Fe₃RuTa₄ (P4/mmm, no. 123) by DFT (r2SCAN) => single-crystal elastic constant C11 331 GPa, single-crystal elastic constant C12 172 GPa, single-crystal elastic constant C13 172 GPa, single-crystal elastic constant C33 336 GPa, single-crystal elastic constant C44 81.0 GPa, single-crystal elastic constant C66 78.4 GPa
In₆Ni₆Sc (Immm, no. 71) by DFT (r2SCAN) => single-crystal elastic constant C11 200 GPa, single-crystal elastic constant C12 74.0 GPa, single-crystal elastic constant C13 85.0 GPa, single-crystal elastic constant C22 247 GPa, single-crystal elastic constant C23 73.1 GPa, single-crystal elastic constant C33 209 GPa
Y3Fe2Sn4 (P-1) by DFT (r2SCAN) => single-crystal elastic constant C45 -0.4 GPa, single-crystal elastic constant C46 3.5 GPa, single-crystal elastic constant C56 8.5 GPa